Compound	Symmetry	System	Functional	Result
C4H12N6	No. 14	-	r2SCAN+rVV10	E_above_hull 281 meV atom⁻¹; atomisation energy per atom 3.98 eV/atom; ρ_calc 1.47 g/cm3
Ca3Ge3V2O12	No. 2	-	r2SCAN+U	net magnetization 0.0 μ_B/atom
EuTiSiO5	C2/c	-	r2SCAN+U	average europium spin moment with its induced spin polarisation included 7 μB
CaMgF4	-	(001) surface slab, about 8 Å thick (on the ordered crystal's own axes), with Cl for the outermost F	PBEsol	E_vac − E_CBM 2.3 eV